DFT results

With DFT (PBEsol), we obtain for orthorhombic Pd5Ir2Zn in Imma a unit cell volume of 455.7 Å³ and a number of atoms in the cell of 32.

Calculations on tetragonal Ru2CaP2 in I4/mmm with MACE-MPA-0 (machine-learned potential) yield a unit cell volume of 164.0 Å³ and a number of formula units Z of 2.

Calculations on monoclinic ZrScTe3 in C2/m with r2SCAN+rVV10 yield a unit cell volume (Z = 4) of 574.2 Å³.

With PET-OMAD-S (machine-learned potential), we obtain for tetragonal Tl3AuNa4 in P-4m2 a unit cell volume (8 atoms) of 190.3 Å³.